{"formula": "Ag2YZn2", "sg": "I4/mmm", "case": "+2.4% biaxial strain parallel to (110)", "xc": "r2SCAN", "lattice constant a [Å]": 4.114, "lattice constant c [Å]": 11.69, "density [g/cm³]": 7.314, "mean distance to the nearest neighbour [Å]": 2.675, "shortest distance from Ag to its first shell of neighbours [Å]": 2.659, "longest distance from Ag to its first shell of neighbours [Å]": 2.968}
{"formula": "BrClGd2O2", "sg": "P4mm", "xc": "r2SCAN+rVV10 shifted to the HSE06 gap", "onset of direct absorption at 1 per μm [eV]": 6.15, "theoretical onset above band gap [eV]": 0.19, "onset of direct absorption at 10 per μm [eV]": 6.42, "direct absorption at 589 nm [per μm]": 0.00, "efficiency of an ideal solar cell 0.5 μm thick by direct absorption [%]": 0.0}
{"formula": "C8H12BrNO3", "sg": "P1", "xc": "r2SCAN+rVV10", "mean Bader charge (C) [e]": 0.34, "mean Bader charge (H) [e]": 0.07, "mean Bader charge (O) [e]": -0.94, "mean Bader charge (N) [e]": -0.56, "mean Bader charge (Br) [e]": -0.14}
{"formula": "K2BiNbO6", "sg": "P23", "xc": "HSE06", "theoretical band gap [eV]": 3.4}
{"formula": "Sr2CaPN", "sg": "P4/mmm", "case": "electrons", "xc": "r2SCAN + SOC", "remark": "The undoped crystal's own electrons and holes change the coefficient by 10 μV/K or more up to 10¹⁸ per cm³ at 900 K, and the second set's often at heavier doping and lower temperature too. Those values hang on the gap, and on giving electrons and holes the same relaxation time. r2SCAN usually makes a gap too narrow. HSE06 gives these bands a gap of 1.06 eV", "highest power factor over relaxation time (300 K) [×10¹⁰ W/(m K² s)]": 3.3, "highest power factor over relaxation time (600 K) [×10¹⁰ W/(m K² s)]": 12, "highest power factor over relaxation time (900 K) [×10¹⁰ W/(m K² s)]": 24}
{"formula": "AuFeMn2N", "sg": "P4/mmm", "xc": "r2SCAN", "field gradient Vzz (N) [×10²¹ V/m²]": -0.96, "field gradient's asymmetry (N)": 0.00, "quadrupole coupling size (N) [MHz]": 0.477, "highest NQR line (N) [MHz]": 0.358}
{"formula": "MoReS6Ti", "sg": "Cm", "xc": "optB88-vdW", "density of states within about 0.2 eV of the Fermi level [states/eV per atom]": 0.184}
{"formula": "Ag3Ga4Pt", "sg": "R3", "xc": "r2SCAN", "theoretical band gap [eV]": 0.0}
{"formula": "chalcopyrite Sb2SiZn", "case": "H interstitial defect (H_i)", "xc": "r2SCAN+rVV10 with HSE06 band edges", "transition level above valence band (+1/-1) [eV]": 0.25, "transition level below conduction band (+1/-1) [eV]": 0.92}
{"formula": "Pt2NiAl", "sg": "Cmmm", "xc": "r2SCAN", "colour CIELAB (L*)": 81, "colour CIELAB (a*)": -1, "colour CIELAB (b*)": 4, "colour CIELAB (C*)": 4}
{"formula": "AlGeLa4", "sg": "F-43m", "xc": "r2SCAN", "electrons outside the atoms per formula unit": 0.06}
{"formula": "AlAsSeZn", "sg": "R3m", "case": "Se-on-As antisite defect (Se_As), growth conditions giving the lowest defect formation energy", "xc": "r2SCAN with HSE06 band edges", "formation energy with Fermi level at valence band top (charge +1) [eV]": -1.01, "formation energy with Fermi level at valence band top (charge 0) [eV]": 1.39, "formation energy with Fermi level at valence band top (charge -1) [eV]": 3.92}
{"formula": "Ba2CuHgO4", "sg": "P4/mmm", "case": "calculated at 300 K", "xc": "r2SCAN", "frequency below which heat is carried (50%) [cm-1]": 38, "frequency below which heat is carried (90%) [cm-1]": 246}
{"formula": "H4KO5Sb", "sg": "P-1", "xc": "r2SCAN", "density-of-states mass of the electrons [mₑ]": 0.48, "density-of-states mass of the holes [mₑ]": 9.71, "electrons' least distance to the next band, among the states near their edge [eV]": 2.18, "electron mass in the lightest direction [mₑ]": 0.45, "electron mass in the heaviest direction [mₑ]": 0.54, "distance from the electrons' edge to the other spin's [eV]": 0.00}
{"formula": "AgAsCoO4", "sg": "I-4", "xc": "r2SCAN+U", "electron density of states mass [m_e]": 0.23, "effective density of conduction states at 300 K [per cm³]": 2.8e+18, "distance to the next conduction band of its spin [eV]": 4.99, "distance to the conduction bottom of the other spin [eV]": 0.18, "hole mass [m_e]": 4.7, "hole density of states mass [m_e]": 5.5}
{"formula": "Mn2NbS6", "sg": "C2/m", "xc": "r2SCAN+rVV10", "energy of formation [eV/atom]": -0.9}
{"formula": "HgGa4P4Te", "sg": "R3m", "xc": "MS0", "density of states within about 0.2 eV of the Fermi level [states/eV per atom]": 0.036}
{"formula": "hexagonal In2S4Zn", "sg": "P-3m1", "xc": "r2SCAN+rVV10", "energy of formation [eV/atom]": -0.8}
{"formula": "CaF2", "sg": "Fm-3m", "case": "O on F's site next to a vacancy of Ca", "xc": "HSE06", "remark": "O_F–v_Ca can rearrange into a lower defect; the host may rearrange around O_F(+2); the host may rearrange around v_Ca(+1); a lower state of v_Ca(+1) may be missing", "binding energy (positive if they attract) (Fermi level at the host's own trapped hole's level) [eV]": 2.13}
{"formula": "IrPdAl4", "sg": "C2/m", "xc": "PBEsol", "remark": "without LO-TO splitting", "top optical phonon [cm-1]": 423}
{"formula": "Cl6KTl2Y", "sg": "P2_1/c", "xc": "r2SCAN+rVV10", "electrons per atom (filled shells, Cl 3p)": 5.5, "band centre from the valence band top (filled shells, Cl 3p) [eV]": -1.59}
{"formula": "CsLa2LiS4", "sg": "Cmcm", "xc": "r2SCAN + SOC", "valence spin splitting [meV]": 0.00, "valence spin splitting coefficient α [eV Å]": 0.00, "conduction spin splitting [meV]": 0.00, "conduction spin splitting coefficient α [eV Å]": 0.00}
{"formula": "KCd2MnBr8", "sg": "P-1", "xc": "r2SCAN+U+rVV10 shifted to the HSE06 gap", "theoretical onset above band gap [eV]": 0.09, "onset of direct absorption at 10 per μm [eV]": 1.12, "efficiency of an ideal solar cell 0.5 μm thick by direct absorption [%]": 27.1}
{"formula": "LiGa(111) [Fd-3m]/Na2Te(111) [Fm-3m]", "xc": "r2SCAN+rVV10", "remark": "this method failed a lab check: work of separation", "work of separation [J/m²]": 0.510}